Computed values

ZnTe, doped with 10^18.5 cm⁻³ Li and 10^20.6 cm⁻³ Al, grown at 1000 °C with anion share 1 and 10^−1 bar of hydrogen, annealed at 500 °C was studied in our DFT code (r2SCAN), where its base-10 logarithm of the hole concentration per cm³ equals 19.71, its solid solubility as log10(atoms/cm³) equals 20.96 and its thermodynamic supersaturation equals -0.112 eV.

Within our DFT code (r2SCAN), GaAs (dopant: Be, doping density: 10^17.6/cm³, growth: 600 °C at anion share 0.5) is found to have a base-10 logarithm of the hole concentration per cm³ of 17.55 and a thermodynamic supersaturation of -1.02 eV.

Al-doped 4H-SiC (10^18.65 cm⁻³) grown at 1600 °C with an anion share of 0.7 was studied in HSE06 defect energies in mass action, where its base-10 logarithm of the hole concentration per cm³ equals 17.53, its base-10 logarithm of the compensating charge per cubic centimeter equals 13.91 and its thermodynamic supersaturation equals -0.531 eV.

Within VASP (PBEsol with hybrid band edges), GaP, doped with 10^19 cm⁻³ Zn, grown at 900 °C with anion share 0.6 and 10^−1 bar of hydrogen, annealed at 475 °C is found to have a base-10 logarithm of the hole concentration per cm³ of 18.97, a solid solubility as log10(atoms/cm³) of 19.59 and a thermodynamic supersaturation of -0.181 eV.

Within our DFT code (r2SCAN), CuGaO$_2$ with Mg impurities at 10^19.6 cm⁻³, obtained under growth conditions of T = 600 °C, anion share 0.6 and Cu share 1 is found to have a base-10 logarithm of the hole concentration per cm³ of 18.89, an acceptor depth of 0.452 eV and a thermodynamic supersaturation of -0.668 eV.

SnO, doped with 10^17.5 cm⁻³ Li, grown at 400 °C with anion share 1 was studied in VASP (PBEsol with hybrid band edges), where its base-10 logarithm of the hole concentration per cm³ equals 17.48, its acceptor depth equals 0.0606 eV and its thermodynamic supersaturation equals -0.159 eV.

cadmium-doped GaSe (10^17.3 cm⁻³) codoped with tellurium (10^19.5 cm⁻³) and grown at T = 900 °C with anion share 0.85 was studied in VASP (PBEsol), where its base-10 logarithm of the hole concentration per cm³ equals 16.21, its base-10 logarithm of the compensating charge per cubic centimeter equals 17.26, its solid solubility as log10(atoms/cm³) equals 18.68 and its thermodynamic supersaturation equals -0.359 eV.

Within our DFT code (r2SCAN), InAs grown at 500 °C with anion share 0.65, incorporating 47% GaAs and 10^17.3 beryllium atoms per cm³ is found to have a base-10 logarithm of the hole concentration per cm³ of 17.27, an acceptor depth of 0.0173 eV and a thermodynamic supersaturation of -0.546 eV.

Within VASP (PBEsol with hybrid band edges), InSe (dopant: Zn, doping density: 10^16.55/cm³, growth: 550 °C at anion share 1) is found to have a base-10 logarithm of the hole concentration per cm³ of 1.758.

Within VASP (PBEsol with hybrid band edges), SnS, doped with 10^16.4 cm⁻³ Na, grown at 700 °C with anion share 1 is found to have a base-10 logarithm of the hole concentration per cm³ of 19.87, an acceptor depth of 0.00140 eV, a solid solubility as log10(atoms/cm³) of 20.55 and a thermodynamic supersaturation of -1.01 eV.

Within our DFT code (r2SCAN), GaP, doped with 10^17.7 cm⁻³ Be, grown at 900 °C with anion share 0.45 and 10^−2 bar of hydrogen, annealed at 500 °C is found to have a base-10 logarithm of the hole concentration per cm³ of 17.64, an acceptor depth of 0.0392 eV and a thermodynamic supersaturation of -1.13 eV.

Within VASP (PBEsol with hybrid band edges), GaAs (dopant: Zn, doping density: 10^20.7/cm³, growth: 1000 °C at anion share 0.75) is found to have a base-10 logarithm of the hole concentration per cm³ of 20.36, an acceptor depth of 0.0223 eV and a thermodynamic supersaturation of 0.0481 eV.

GaSb, doped with 10^20.7 cm⁻³ Zn, grown at 700 °C with anion share 0.5 was studied in our DFT code (r2SCAN), where its base-10 logarithm of the hole concentration per cm³ equals 20.70, its acceptor depth equals 0.0106 eV and its solid solubility as log10(atoms/cm³) equals 20.72.

Within VASP (PBEsol with hybrid band edges), ZnTe (dopant: As, doping density: 10^17.4/cm³, growth: 1000 °C at anion share 0.65) is found to have a base-10 logarithm of the hole concentration per cm³ of 17.65, a base-10 logarithm of the compensating charge per cubic centimeter of 14.26 and a thermodynamic supersaturation of -0.692 eV.

WSe$_2$ (dopant: Nb, doping density: 10^20.6/cm³, growth: 1100 °C at anion share 0.62) was studied in HSE06 defect energies in mass action, where its base-10 logarithm of the hole concentration per cm³ equals 20.60, its solid solubility as log10(atoms/cm³) equals 21.03 and its thermodynamic supersaturation equals -0.291 eV.

Within our DFT code (r2SCAN), gallium-doped silicon grown at 1050 °C with a dopant concentration of 10^18.9 cm⁻³ is found to have a base-10 logarithm of the hole concentration per cm³ of 18.90, an acceptor depth of 0.0398 eV and a thermodynamic supersaturation of -0.546 eV.

GaP grown at 750 °C with anion share 0.4, incorporating 30% GaAs and 10^16.6 beryllium atoms per cm³ was studied in HSE (33% exact exchange) defect energies in mass action, where its base-10 logarithm of the hole concentration per cm³ equals 16.59 and its thermodynamic supersaturation equals -0.986 eV.

Within HSE (33% exact exchange) defect energies in mass action, SnSe (dopant: Na, doping density: 10^20.1/cm³, growth: 500 °C at anion share 1) is found to have a base-10 logarithm of the hole concentration per cm³ of 20.10 and a thermodynamic supersaturation of 0.176 eV.

CuGaSe$_2$ with Mg impurities at 10^18.5 cm⁻³, obtained under growth conditions of T = 950 °C, anion share 1 and Cu share 0.7 was studied in VASP (PBEsol with hybrid band edges), where its base-10 logarithm of the hole concentration per cm³ equals 18.46.